First-principles data

Compound & Symmetry & Method & Field gradient Vzz (La) [×10²¹ V/m²] & Field gradient's asymmetry (La) & Quadrupole coupling size (La) [MHz] & Highest NQR line (La) [MHz] & Field gradient Vzz (Ti) [×10²¹ V/m²] & Field gradient's asymmetry (Ti) \\
\hline
LaTiSi & P4/nmm & r2SCAN & 2.87 & 0.36 & 14.3 & 3.03 & -0.46 & 0.94 \\